When Au2SnO4 (gold tin oxide) (#119) is calculated with r2SCAN+rVV10, the total magnetic moment per formula unit is 0.00 μB.
When C12H12Cl4CuN2 (#2) is calculated with rVV10 (remark: other calculations of this phase find no net moment), the total magnetic moment per formula unit is 1.00 μB.
When CsYV2O7 (cesium yttrium vanadium oxide) (#160) is calculated with r2SCAN, the total magnetic moment per formula unit is 0.00 μB.
We ran r2SCAN+rVV10 on YbCs2I2F2 (#139) and found that its total magnetic moment per formula unit is 0.00 μB.